First-principles data

- SrScRu2Ge2 (P4mm, tetragonal): GGA-PBEsol unit cell volume 123.9 Å³, number of formula units Z 1